Calculations on 9R-BaRuO$_{3}$ (space group R$\bar{3}$m) with vdW-DF-cx yield a spin magnetic moment of Ru of 0.00 Bohr magnetons.